Simulation summary

Compound; Symmetry; Theory; Result
Pr5Os2Ag; I4/mcm; DFT (PBEsol); "unit cell volume 849.9 Å³; number of formula units Z 4"
Cu3In5Sn3Sb; Amm2; DFT (PBEsol); "conventional cell volume 558.9 Å³; number of atoms in the cell 24"
Fe2O(PO4); C2/c; r2SCAN+U; "unit cell volume 359.7 Å³; number of atoms in the cell 32"
NbMoS2Se2; Cm; PBE+D3(BJ); "cell volume V (12 atoms) 226.1 Å³; volume per atom 18.84 Å³"
Hf2Ta3Bi4; Cm; PET-MAD-S 1.6 (machine-learned potential); "unit cell volume 428.9 Å³; number of formula units Z 2"
HfZr3; Imm2; r2SCAN meta-GGA; "unit cell volume 185.7 Å³; number of formula units Z 2"
NiCuSn2; Pmma; RPBE; "cell volume 151.2 Å³; number of atoms in the cell 8"
AgScTe2; P3m1; r2SCAN+rVV10; "cell volume 115.0 Å³; number of formula units Z 1"
beta-Cu3Ti; -; r2SCAN meta-GGA; "unit cell volume 100.8 Å³; number of formula units Z 2; volume per atom 12.60 Å³"
calcium magnesium silicide; Pnma; revPBE+D3; cell volume (12 atoms) 258.8 Å³
Sc2V2GeSi; P4mm; DFT (PBE); "unit cell volume 101.6 Å³; number of formula units Z 1"
HfTi2W3N6; P3m1; r2SCAN meta-GGA; "unit cell volume 122.7 Å³; number of atoms in the cell 12"
CuAgAl2STe3; P1; HSE06 hybrid DFT; "cell volume 212.7 Å³; number of formula units Z 1; volume per atom 26.59 Å³"
Au6LiAg; Cmmm; r2SCAN+SOC; "unit cell volume 269.2 Å³; number of formula units Z 2"
MgAg2SiTeSe3; Cm; OFR2; "volume of the conventional unit cell 414.8 Å³; number of atoms in the cell 16"
Ga3CrTe6; P-31m; r2SCAN+rVV10; "volume of the unit cell 600.8 Å³; number of formula units Z 2"